Simulation summary

Within GGA-PBEsol, orthorhombic AlMo2Ti in Ama2 is found to have a lowest Γ-point phonon frequency excluding acoustic modes (imaginary reported as negative) of 118.6 cm^-1, a λep of 0.892 and an electronic mean free path at T = 300 K of 1.643 nm.

Pd6InSn in Fm-3m was studied in PET-OMat-S (machine-learned potential) (remark: without LO-TO splitting), where its maximum zone-center phonon frequency (no LO-TO splitting) equals 197 cm^-1.

Within r²SCAN, La2Mg6Ag in C2/m is found to have a bulk resistivity times mean free path along the axis where the product is largest of 36.5 ×10⁻¹⁶ Ω m².

Within r²SCAN, orthorhombic AuSr3 in Pnma is found to have a 5d orbital population per Au atom (occupied states) of 9.9 and a barycentre of the filled part of the Au 5d band referenced to the Fermi energy of -4.71 eV.

cubic AgCl6Cs2In was studied in HSE, where its calculated direct gap Eg,dir equals 2.424 eV.

Within r²SCAN, Sr2Pd4Ge3As in P-4m2 is found to have an average Sr Bader charge of 1.42 e, an average Pd Bader charge of -0.62 e, an average Ge Bader charge of 0.00 e and an average As Bader charge of -0.38 e.

Within PET-OMAD-S+D3(BJ) (machine-learned potential), rhombohedral Bi3GaSe6 in R3m is found to have a mean atomic volume of 25 Å^3/atom.

Within r²SCAN, cubic TiW3 (100) in Fm-3m (terminated by 2 W over TiW and, on the other side, terminated by TiW over 2 W) is found to have a mean surface excess energy per unit area of 3.73 J m-2 and a directionally averaged mean tensile surface stress f of 1.5 N/m.